{"compound": "Sc4RhAl", "space_group": "F-43m", "method": "DFT (r2SCAN)", "remark": "metallic, and in good metals electrons carry most of the heat", "Pugh's ratio B/G": 2.38, "P-wave velocity VP [km/s]": 5.58, "transverse acoustic velocity [km/s]": 2.89, "mean sound speed [km/s]": 3.24, "Debye temperature [K]": 351, "minimum lattice thermal conductivity [W m⁻¹ K⁻¹]": 0.84}
{"compound": "La2Bi2Ti3O12", "space_group": "Fmm2", "method": "DFT (r2SCAN)", "bulk modulus [GPa]": 99}
{"compound": "TaMn2Pt", "space_group": "P4/mmm", "method": "DFT (r2SCAN)", "plasma frequency [eV]": 3.86, "vF,rms [×10⁵ m/s]": 4.22, "ρ0 × λ [×10⁻¹⁶ Ω m²]": 17.0, "minimum plasma energy ħω_p [eV]": 3.61, "largest intraband plasma frequency [eV]": 4.31, "product of resistivity and electron mean free path along the most favourable axis [×10⁻¹⁶ Ω m²]": 13.8}
{"compound": "Sc3Ti", "space_group": "P63/mmc", "method": "DFT (r2SCAN)", "logarithmic volume derivative of the magnetic moment": 1.75, "hydrostatic bulk modulus [GPa]": 61.5}
{"compound": "neptunium dihydride", "space_group": "Fm-3m", "method": "DFT-PBEsol", "remark": "not the ground state", "cell volume per atom [A^3/atom]": 11.3}
{"compound": "BaFe(SO4)2", "space_group": "P-1", "method": "r2SCAN+U", "remark": "without LO-TO splitting", "maximum zone-center phonon frequency (no LO-TO splitting) [cm⁻¹]": 1168}
{"compound": "SrRhSbO6", "space_group": "P312", "method": "r2SCAN shifted to the HSE06 gap", "static refractive index n(0)": 2.67, "high-frequency dielectric constant ε∞": 7.12, "long-wavelength birefringence": 0.769, "birefringence value (Δn) at λ = 589 nm": 2.035, "threshold energy for direct absorption of 1 per micrometer [eV]": 1.47, "calculated absorption onset energy minus bandgap [eV]": 0.08}
{"compound": "monoclinic double perovskite Sr2HoSbO6", "method": "DFT (r2SCAN)", "Ho 5d electron count per atom (filled states)": 1.3, "centre of gravity of the occupied Ho 5d states with respect to the top of the valence band [eV]": -2.19, "Sb 5s electron count per atom (filled states)": 0.7, "centre of gravity of the occupied Sb 5s states with respect to the top of the valence band [eV]": -7.04, "Sb 5p electron count per atom (filled states)": 1.1, "centre of gravity of the occupied Sb 5p states with respect to the top of the valence band [eV]": -3.85}
{"compound": "BaCuZn2", "space_group": "R-3m", "method": "DFT (r2SCAN)", "L*": 85, "CIELAB a*": -6, "b* (CIELAB color)": 24, "C*": 25}
{"compound": "Cs2CaPuI6", "space_group": "Fm-3m", "method": "r2SCAN+rVV10", "energy above the ground-state hull [meV atom⁻¹]": 53, "energy of cohesion [eV atom⁻¹]": 3.28, "ρ_calc [g cm⁻³]": 4.58}
{"compound": "La3Mn2Sn7", "space_group": "Cmmm", "method": "DFT (r2SCAN)", "formation energy from the elements [eV atom⁻¹]": -0.54}
{"compound": "Sr2Mg5In5", "space_group": "Pmmm", "method": "DFT (r2SCAN)", "imaginary part of the dielectric constant due to interband transitions at 0.5 eV": 85, "imaginary part of the dielectric constant due to interband transitions at 0.75 eV": 52, "imaginary part of the dielectric constant due to interband transitions at 1 eV": 41, "imaginary part of the dielectric constant due to interband transitions at 1.25 eV": 33, "imaginary part of the dielectric constant due to interband transitions at 1.5 eV": 28, "imaginary part of the dielectric constant due to interband transitions at 2 eV": 18}
{"compound": "indium gallium zinc oxide", "space_group": "R3m", "system": "substitutional Tl impurity at the Zn site, substituted fraction x = 1/4", "method": "MACE-MPA-0 (machine-learned potential)", "substitution energy E_sub [eV]": 2.35}
{"compound": "SrPdMnGe2", "space_group": "I-4m2", "system": "(100) surface plane, film thickness 6.4 Å", "method": "hybrid DFT (HSE06)", "net magnetization [μ_B/atom]": 0.78}
{"compound": "BiNiPaO6", "space_group": "P312", "method": "r2SCAN+U", "net magnetization [μ_B/atom]": 0.00}
{"compound": "V8Ge2C3N3", "space_group": "P-3m1", "method": "DFT (r2SCAN)", "net magnetization [μ_B/atom]": 0.00}
{"compound": "Au2In2SeS3", "space_group": "Cm", "method": "DFT (r2SCAN)", "remark": "without LO-TO splitting", "maximum zone-center phonon frequency (no LO-TO splitting) [cm⁻¹]": 339}
{"compound": "KC6O3NH2Cl2", "space_group": "P-1", "system": "electron carriers", "method": "r2SCAN+SOC", "remark": "The undoped crystal's own electrons and holes change the coefficient by 10 μV/K or more up to 10¹⁸ per cm³ at 900 K, and the second set's often at heavier doping and lower temperature too. Those values hang on the gap, and on giving electrons and holes the same relaxation time. r2SCAN usually makes a gap too narrow. HSE06 gives these bands a gap of 2.19 eV; The electrons are so heavy that they may hop rather than move in bands, which the calculation assumes", "S (300 K, doping 1e+18 cm⁻³) [uV/K]": -692, "S (300 K, doping 1e+19 cm⁻³) [uV/K]": -494, "S (300 K, doping 1e+20 cm⁻³) [uV/K]": -297, "S (300 K, doping 1e+21 cm⁻³) [uV/K]": -111}
{"compound": "Sr4Bi2Se", "space_group": "I4/mmm", "method": "hybrid DFT (HSE06)", "cell volume per atom [A^3/atom]": 40.0}
{"compound": "V2PtGe", "space_group": "P4/mmm", "method": "DFT (r2SCAN)", "plasma frequency [eV]": 4.35, "vF,rms [×10⁵ m/s]": 4.59, "ρ0 × λ [×10⁻¹⁶ Ω m²]": 13.4, "minimum plasma energy ħω_p [eV]": 2.94, "largest intraband plasma frequency [eV]": 4.90, "product of resistivity and electron mean free path along the most favourable axis [×10⁻¹⁶ Ω m²]": 11.1}
{"compound": "LiNdS2", "space_group": "R-3m", "method": "r2SCAN+rVV10", "formation energy from the elements [eV atom⁻¹]": -2.05}
{"compound": "rhombohedral tetraaluminium tricarbide", "method": "DFT (r2SCAN)", "rate of change of band-gap energy with temperature at 300 K [meV/K]": -0.36, "zero-point renormalisation (ZPR) of Eg [meV]": -245, "ΔEg at 300 K relative to the static-lattice gap [meV]": -301, "Eg(300 K) − Eg(0 K) [meV]": -56, "average electronic permittivity εel": 7.20}
{"compound": "ZrMoN", "space_group": "P4/nmm", "method": "hybrid DFT (HSE06)", "C33 [GPa]": 468.2, "C44 [GPa]": 126.6, "polycrystalline Poisson's ratio ν (Hill average)": 0.255, "longitudinal sound velocity vl (polycrystalline) [km/s]": 7.548, "transverse elastic wave velocity in the polycrystal [km/s]": 4.328, "Debye temperature ΘD from the average sound velocity [K]": 604.9}
{"compound": "La2ZnSb4", "space_group": "P-4m2", "method": "r2SCAN+rVV10", "bulk modulus [GPa]": 63}